Computed values

[r2SCAN+rVV10] Rb2TlInCl4 in P2/m: energy above the hull (EAH) = 67 meV per atom, cohesive energy = 3.14 eV per atom, crystallographic density Dx = 3.91 g/cm^3, ΔEf with SOC = -1.631 eV per atom
[r2SCAN+rVV10] cesium scandium oxide Cs5ScO4 in No. 59: energy above the hull (EAH) = 57 meV per atom, cohesive energy = 3.85 eV per atom, crystallographic density Dx = 4.82 g/cm^3